Q: What does MS-PBEl give for AuAlSe2 [R-3m]?
A: The E_f is -0.5 eV per atom.

Q: What does r²SCAN+rVV10 give for C16H12BrNO3 [P-1]?
A: The electron effective mass is 11.00 m0.